Computed values

[DFT-PBEsol] α-quartz silica (space group P3₁21, no. 152), (0001) face, 7.3 Å thick: surface energy = 2.37 J/m² [expt.: SiO2 (quartz, P3121): mean surface energy = 0.78 J/m² (powder)]
[PBE+D3] 1H-CaAlSi (space group P6̄m2, no. 187), (112̄0) face, 6.3 Å thick (remark: doubtful: it includes the strain energy of another functional's geometry): surface energy = 1.21 J/m²
[DFT-r2SCAN] ZrRh₃B (space group Pm3̄m, no. 221), (210) face: surface energy = 2.30 J/m²
[DFT-PBEsol] Pb2MgSeTe2 (space group I4mm), (110) surface, 12.6 Å film (remark: doubtful: it includes the strain energy of another functional's geometry): surface energy = 0.26 J/m²
[DFT-PBE] CoNi₂Al₃ (space group Cmmm, no. 65), (100) face, 6.1 Å thick (remark: doubtful: it includes the strain energy of another functional's geometry): surface energy = 1.65 J/m²
[r2SCAN+rVV10] CaCuN (space group P4₂/mmc, no. 131), (001) face: surface energy = 1.50 J/m²
[PET-OMat-S (machine-learned potential)] rock-salt lithium chloride (space group Fm3̄m, no. 225), (001) face, 7.7 Å thick: surface energy = 0.13 J/m²
[DFT-r2SCAN] Sn6As2P3S (space group Cmmm), (110) surface: surface energy = 0.38 J/m²